Calculations on Al2 Cu1 (Cmmm, #65) with PET-MAD-S 1.6 (machine-learned potential) yield a volume of the conventional unit cell of 169.3 Å³, a number of atoms in the cell of 12 and a volume per atom of 14.10 Å³. With r2SCAN-L, we obtain for YNi2Ga (R-3m) a volume of the conventional unit cell (hexagonal axes, Z = 3) of 198.5 Å³. Calculations on Sr2TiSnO6 (P4/mmm) with rigid-ion Morse (force field) yield a volume of the conventional unit cell of 127.8 Å³ and a number of atoms in the cell of 10. Calculations on HfPdNiAl (F-43m) with HISS yield a volume of the conventional unit cell of 241.7 Å³, a number of formula units Z of 4 and a volume per atom of 15.10 Å³.